Computed values

Calculations on YZn2Ga (P63/mmc) with DFT (r2SCAN) yield a heat of formation of -0.44 eV per atom.
Calculations on CuCo4C4 (P-3m1) with DFT (r2SCAN) yield a heat of formation of 0.04 eV per atom.
Calculations on Ga4GeSb2Te (I-42m) with r²SCAN+rVV10 yield a heat of formation of -0.21 eV per atom.
Calculations on Ni8Ge2Si (Immm) with DFT (r2SCAN) yield a heat of formation of -0.28 eV per atom.
Calculations on YGe3 (Cmcm) with DFT (r2SCAN) yield a heat of formation of -0.47 eV per atom.
Calculations on HfTiTa2Si8 (P2) with LAK (remark: doubtful: it includes the strain energy of another functional's geometry) yield a heat of formation of -0.35 eV per atom.
Calculations on RuBiK2O6 (Fm-3m) with SCAN (remark: doubtful: it includes the strain energy of another functional's geometry) yield a heat of formation of -1.25 eV per atom.
Calculations on VCaSb3 (Pbcm) with r²SCAN+rVV10 yield a heat of formation of -0.55 eV per atom.
With r²SCAN+rVV10, we obtain for U2AgCs2S6 (C2/m) a heat of formation of -1.48 eV per atom.
Calculations on IrHgCl6 (C2) with BEEF-vdW (remark: doubtful: it includes the strain energy of another functional's geometry) yield a heat of formation of -0.56 eV per atom.
With r²SCAN+U, we obtain for PuYbRa2O6 (Fm-3m) a heat of formation of -3.25 eV per atom.
Calculations on MgCa3C6 (Pm) with DFT (r2SCAN) yield a heat of formation of -0.22 eV per atom.
With r²SCAN+rVV10, we obtain for IrCr2Se5 (P-1) a heat of formation of -0.60 eV per atom.
Calculations on In3ScO6 (P-6m2) with DFT (PBEsol) yield a heat of formation of -2.09 eV per atom.
Calculations on HfNiAs2 (Pnma) with r²SCAN+rVV10 yield a heat of formation of -0.73 eV per atom.
With DFT (r2SCAN), we obtain for InLaSr (Pnma) a heat of formation of -0.50 eV per atom.
Calculations on GaAgCa2N (P21/m) with DFT (r2SCAN) yield a heat of formation of -0.62 eV per atom.
Calculations on AlVTe2O8 (P21/c) with r²SCAN, corrected for spin-orbit coupling yield a heat of formation of -1.96 eV per atom.
With DFT (r2SCAN), we obtain for GaCuMg (Imma) a heat of formation of -0.20 eV per atom.
With DFT (r2SCAN), we obtain for PuAgLiF6 (P-31c) a heat of formation of -3.06 eV per atom.
With B3LYP, we obtain for 3R-ZrCl2 (R3m) (remark: it relaxed far from the starting structure) a heat of formation of -1.84 eV per atom. Experiment gives ZrCl2 (phase not stated) a formation enthalpy of -502 kJ/mol (298.15 K).
Calculations on AlNi2 (P-62m) with hybrid DFT (HSE06) (remark: doubtful: it includes the strain energy of another functional's geometry) yield a heat of formation of -0.40 eV per atom.
With DFT (r2SCAN), we obtain for GaFeMn (P63/mmc) a heat of formation of -0.10 eV per atom.
With r²SCAN+U, we obtain for bixbyite-type chromia a heat of formation of -2.31 eV per atom. When Cr2O3 (trigonal, R-3c) is measured, the formation enthalpy is -1140 kJ/mol (298 K).
With DFT (r2SCAN), we obtain for MgNi2PdN (P4/mmm) a heat of formation of -0.27 eV per atom.
With DFT (r2SCAN), we obtain for TaZr2Si2 (P4/mbm) a heat of formation of -0.88 eV per atom.
With SevenNet-l3i5+D3(BJ) (machine-learned potential), we obtain for Cs3TiF6 (I4/mmm) a heat of formation of -3.07 eV per atom.
Calculations on Cu4La3Ge4 (Immm) (no spin) with DFT (r2SCAN) yield a heat of formation of -0.63 eV per atom.
Calculations on HfP2 (Pnma) with DFT (r2SCAN) yield a heat of formation of -1.01 eV per atom.
With r²SCAN+rVV10, we obtain for U2Fr2S5 (Cmce) a heat of formation of -1.72 eV per atom.
Calculations on Cu3Bi4BaO12 (Im-3) with r²SCAN+U yield a heat of formation of -1.25 eV per atom.
Calculations on CuTl2KCl5 (I4cm) with r²SCAN+U+rVV10 yield a heat of formation of -1.24 eV per atom.